crystal & space group & system & theory & remark & result \\
\hline
amorphous IGTO (Sn:In:Ga = 69:22:9) & - & - & r²SCAN+rVV10 & a learned potential made the glass & volumetric mass density 6.58 g cm⁻³ \\
CuAu-ordered AsGa$_{2}$P & P$\bar{4}$m2 & phosphorus-site vacancy & r²SCAN with HSE06 band edges & further charges may be stable & ε(3−/2−) − E$_{v}$ 1.71 eV; E$_{c}$ − ε(3−/2−) 0.18 eV \\
In$_{8}$PtY$_{2}$ & P4/mmm & - & DFT-r2SCAN & - & In 5p PDOS per atom integrated over occupied states 2.0; centroid of the occupied In 5p PDOS (E$_{F}$ = 0) -3.44 eV \\
magnesium sulfide & P6$_{3}$mc & - & DFT-r2SCAN & - & conduction-band Fröhlich electron–phonon coupling constant 0.895; electron polaron binding energy 49 meV; m*$_{pol}$ (electron) 0.33 m_0; effective LO phonon energy ħω_LO 54 meV \\
C$_{8}$H$_{16}$HgMnN$_{12}$S$_{8}$ & I$\bar{4}$ & - & r²SCAN+rVV10 & - & size of the spin moment per manganese atom with spin-orbit interaction included 3.92 μ_B; total spin moment (SOC included) 5.00 μB per formula unit \\
amorphous Si$_{0.878}$N$_{0.122}$:H (10 at.% H, mass density 2.283 g cm⁻³) & - & - & r²SCAN+rVV10 & a learned potential made the glass & harmonic heat capacity at 100 K 0.285 J/(g K); harmonic heat capacity at 150 K 0.455 J/(g K); harmonic heat capacity at 200 K 0.588 J/(g K); harmonic heat capacity at 250 K 0.685 J/(g K); harmonic heat capacity at room temperature 0.755 J/(g K); harmonic heat capacity at 400 K 0.846 J/(g K) \\
Al$_{4}$AuBa$_{2}$Pt & Amm2 & - & DFT-r2SCAN & - & Im ε$_{inter}$ at ħω = 3 eV 8.2; Im ε$_{inter}$ at ħω = 5 eV 5.9 \\
Ag$_{3}$Cu$_{2}$F$_{7}$ & I4/mmm & - & DFT-r2SCAN & - & ΔE$_{f}$ -1.46 eV atom⁻¹ \\